Computed values

Q: What does LDA give for triclinic C6H11NO5 (space group P1) ([010] axis strained uniaxially by +0.5%)?
A: The calculated energy gap is 4.58 eV.

Q: What does r2SCAN give for orthorhombic Mn2CuSrF8 (space group Cmmm) (remark: doubtful)?
A: The magnetic moment per atom is 0.75 μB/atom.